Formula, Symmetry, Theory, Magnetic moment [μB/formula unit]
BaPd2Ag3, P6/mmm, r2SCAN, 0.00
YPd5Sn, P4/mmm, r2SCAN, 0.00
Ni3PtCu4, P2/m, PBEsol, 0.20
LaZnSbO, P4/nmm, HSE06, 0.00
CdTiGeO5, C2/c, r2SCAN, 0.00
FeCoB, Ima2, PBEsol, 2.89
LiInSiSe4, I-4, r²SCAN+rVV10, 0.00
KCd2Bi2, I4/mmm, r²SCAN+rVV10, 0.00
LiMoAlSi, I-4m2, r2SCAN, 0.00
Sr2GaSbO6, C2/m, r²SCAN+rVV10, 0.00
AlCrO4F, Cmc21, r²SCAN+rVV10, 0.00
Mo2Cr3B2, C2/m, r2SCAN, 0.00